| crystal | symmetry | case | functional | remark | result |
|---|---|---|---|---|---|
| amorphous La2O3 | - | Mg on La's site, mean over sites | HSE06 | this method missed its lab check; a learned potential made the glass | E_vert(0→-1) referenced to the valence band maximum 2.42 eV; E_CBM − ε_vert(0→-1) 2.34 eV |
| Mg2Sc2MoWO8 | C2/m | at 15 GPa | HSE06 | not the ground state | softest optical mode frequency at q = 0 (negative if unstable) -272.1 cm^-1 |
| ordered GaSb0.75As0.25 | P-43m | - | HSE06+SOC | - | σ/τ at zero doping and T = 300 K 0.0056 ×10¹⁸ per Ω m s; σ/τ at zero doping and T = 600 K 0.19 ×10¹⁸ per Ω m s; σ/τ at zero doping and T = 900 K 0.79 ×10¹⁸ per Ω m s |
| ordered In0.75Ga0.25S | R3m | - | MACE-MPA-0+D3(BJ) (machine-learned potential) | - | softest optical mode frequency at q = 0 (negative if unstable) 18.92 cm^-1 |